formula; symmetry; functional; remark; result
trigonal Al3N2Sb; P3m1, no. 156; PET-MAD-S 1.6 (machine-learned potential); -; "cell volume V 93.25 Å³; number of formula units Z 1; volume per atom 15.54 Å³"
rhombohedral Cd5SSeTe3; R3m, no. 160; r²SCAN; -; "cell volume V (hexagonal axes) 956.4 Å³; number of formula units Z 3"
2H-SnS2; P-3m1; vdW-DF-cx; -; "cell volume V 68.22 Å³; number of formula units Z 1; volume per atom 22.74 Å³"
antifluorite Mg2C; -; HSE06; -; cell volume V (12 atoms) 158.7 Å³
Au2CuSn3; P63/mmc; r²SCAN; -; "cell volume V 257.7 Å³; number of atoms in the cell 12"
tetragonal BaZn2In2; I4/mmm, no. 139; r²SCAN; -; cell volume V (10 atoms) 258.6 Å³
trigonal LiBe2AlO4; P-3m1, no. 164; r²SCAN; -; cell volume V (8 atoms) 59.68 Å³
tetragonal ErMo3; P4/nmm, no. 129; r²SCAN; -; cell volume V (16 atoms) 299.5 Å³
rhombohedral Ga2Al3P3Sb2; R3m, no. 160; HSE06; -; "cell volume V (hexagonal axes) 711.5 Å³; number of formula units Z 3"
Sr2NiWO6; I4/m; r²SCAN; -; "cell volume V 244.2 Å³; number of formula units Z 2"
Nb7W; I4/mmm; HSEsol; -; cell volume V (16 atoms) 274.2 Å³
monoclinic Ba4Sn2O; P21/m, no. 11; r²SCAN; -; cell volume V (14 atoms) 551.6 Å³
tetragonal AuGaS2; I-42d, no. 122; r²SCAN; -; "cell volume V 338.4 Å³; number of formula units Z 4"
tetragonal ordered Sn0.1Ge0.9; I-4m2, no. 119; PBEsol; -; "cell volume V 479.4 Å³; number of atoms in the cell 20"
monoclinic Cd2Ge2Sb3P; C2, no. 5; r²SCANh; -; "cell volume V 460.3 Å³; number of formula units Z 2"
rhombohedral LiNCO; R3m, no. 160; LDA; -; "cell volume V (hexagonal axes, Z = 3) 118.9 Å³; volume per atom 9.910 Å³"
orthorhombic ScHfZrTi5; Amm2, no. 38; PBEsol; -; "cell volume V 298.9 Å³; number of atoms in the cell 16"
MgHg3SeTe3; Pmm2; GAM; -; "cell volume V (8 atoms) 291.4 Å³; volume per atom 36.43 Å³"
monoclinic La8Ga16O35Te; Cm, no. 8; r²SCANh; -; cell volume V (Z = 2) 1668 Å³
HfZr4C5; R-3m; r²SCAN; -; cell volume V (hexagonal axes, 30 atoms) 388.8 Å³
tetragonal Sc2Pt9Bi; P4/mmm, no. 123; r²SCAN; -; "cell volume V 196.3 Å³; number of atoms in the cell 12; volume per atom 16.36 Å³"
orthorhombic As2Te5; Fdd2, no. 43; r²SCAN; doubtful: it relaxed to a cell whose proportions differ from the given one's by over 8%; cell volume V (Z = 8) 2444 Å³
Ba2ScBiO6; R-3; MACE-MPA-0 (machine-learned potential); -; "cell volume V (hexagonal axes) 458.8 Å³; number of formula units Z 3"
cubic SmRh6Be2In; Fm-3m, no. 225; r²SCAN; -; cell volume V (Z = 4) 595.6 Å³